ordered Cs₀.₅Rb₀.₅LiZnO₂ (C222, #21) | SevenNet-l3i5+D3(BJ) (machine-learned potential) | formation energy: -1.6 eV per atom